First-principles data

Formula	Space group	System	Theory	Result
tetragonal Sr₂SnBi₄	I4/mmm, #139	119Sn Mössbauer parameters	r2SCAN+rVV10	Sn isomer shift δ (vs. CaSnO₃ or SnO₂) 2.83 mm/s; Sn quadrupole splitting -1.44 mm/s; principal EFG component Vzz at the Sn site 17.4 ×10²¹ V/m²; ηQ(Sn) 0.00
Mg2SnO4	P4122	119Sn Mössbauer spectrum	r2SCAN	Sn isomer shift δ (vs. CaSnO₃ or SnO₂) 0.19 mm/s; Sn quadrupole splitting 0.42 mm/s; principal EFG component Vzz at the Sn site -4.43 ×10²¹ V/m²; ηQ(Sn) 0.96
orthorhombic Nb₆AlSn	Amm2, #38	119Sn Mössbauer parameters	r2SCAN	Sn isomer shift δ (vs. CaSnO₃ or SnO₂) 1.45 mm/s; Sn quadrupole splitting 0.08 mm/s; principal EFG component Vzz at the Sn site -0.91 ×10²¹ V/m²; ηQ(Sn) 0.10
tetragonal TiMnRuSn	I4̄m2, #119	119Sn Mössbauer parameters	r2SCAN	Sn isomer shift δ (vs. CaSnO₃ or SnO₂) 1.24 mm/s; Sn quadrupole splitting 0.22 mm/s; principal EFG component Vzz at the Sn site -2.68 ×10²¹ V/m²; ηQ(Sn) 0.20
Dy2Ni2Sn	P4/mbm	119Sn Mössbauer spectrum	r2SCAN	Sn isomer shift δ (vs. CaSnO₃ or SnO₂) 1.74 mm/s; Sn quadrupole splitting -0.83 mm/s; principal EFG component Vzz at the Sn site 10.0 ×10²¹ V/m²; ηQ(Sn) 0.00
Sr2Zn5Sn	Cmcm	119Sn Mössbauer spectrum	r2SCAN	Sn isomer shift δ (vs. CaSnO₃ or SnO₂) 1.95 mm/s; Sn quadrupole splitting 0.84 mm/s; principal EFG component Vzz at the Sn site -10.1 ×10²¹ V/m²; ηQ(Sn) 0.06
monoclinic In₃SnS₆	P2₁/m, #11	119Sn Mössbauer parameters	r2SCAN+rVV10	Sn isomer shift δ (vs. CaSnO₃ or SnO₂) 2.60 mm/s; Sn quadrupole splitting -0.48 mm/s; principal EFG component Vzz at the Sn site 5.49 ×10²¹ V/m²; ηQ(Sn) 0.58
tetragonal Ca₅Ga₂Sn	I4/mcm, #140	119Sn Mössbauer parameters	r2SCAN	Sn isomer shift δ (vs. CaSnO₃ or SnO₂) 1.84 mm/s; Sn quadrupole splitting 0.13 mm/s; principal EFG component Vzz at the Sn site -1.52 ×10²¹ V/m²; ηQ(Sn) 0.00
monoclinic La₄RhSn	P2₁/m, #11	119Sn Mössbauer parameters	r2SCAN	Sn isomer shift δ (vs. CaSnO₃ or SnO₂) 1.93 mm/s
hexagonal La₂Pt₃Sn	P6₃/mmc, #194	119Sn Mössbauer parameters	r2SCAN	Sn isomer shift δ (vs. CaSnO₃ or SnO₂) 1.74 mm/s; Sn quadrupole splitting -0.84 mm/s; principal EFG component Vzz at the Sn site 10.1 ×10²¹ V/m²; ηQ(Sn) 0.00
monoclinic Rb₃SnBr₇	Cm, #8	119Sn Mössbauer parameters	r2SCAN+rVV10	Sn isomer shift δ (vs. CaSnO₃ or SnO₂) 1.08 mm/s; Sn quadrupole splitting -0.42 mm/s; principal EFG component Vzz at the Sn site 5.02 ×10²¹ V/m²; ηQ(Sn) 0.00
tetragonal CaMgSn	P4/nmm, #129	119Sn Mössbauer parameters	r2SCAN	Sn isomer shift δ (vs. CaSnO₃ or SnO₂) 1.81 mm/s; Sn quadrupole splitting -0.46 mm/s; principal EFG component Vzz at the Sn site 5.54 ×10²¹ V/m²; ηQ(Sn) 0.00
orthorhombic Ti₈MnSn₂	Immm, #71	119Sn Mössbauer parameters	r2SCAN	Sn isomer shift δ (vs. CaSnO₃ or SnO₂) 1.50 mm/s; Sn quadrupole splitting -0.40 mm/s; principal EFG component Vzz at the Sn site 4.31 ×10²¹ V/m²; ηQ(Sn) 0.82
monoclinic SrAu₄Sn	C2/m, #12	119Sn Mössbauer parameters	r2SCAN	Sn isomer shift δ (vs. CaSnO₃ or SnO₂) 2.11 mm/s; Sn quadrupole splitting 0.51 mm/s; principal EFG component Vzz at the Sn site -5.63 ×10²¹ V/m²; ηQ(Sn) 0.72
tetragonal La₅SnSi₂	I4/mcm, #140	119Sn Mössbauer parameters	r2SCAN	Sn isomer shift δ (vs. CaSnO₃ or SnO₂) 1.82 mm/s; Sn quadrupole splitting -0.22 mm/s; principal EFG component Vzz at the Sn site 2.60 ×10²¹ V/m²; ηQ(Sn) 0.00
YSn	Cmcm	119Sn Mössbauer spectrum	r2SCAN	Sn isomer shift δ (vs. CaSnO₃ or SnO₂) 1.90 mm/s; Sn quadrupole splitting 1.32 mm/s; principal EFG component Vzz at the Sn site -15.8 ×10²¹ V/m²; ηQ(Sn) 0.20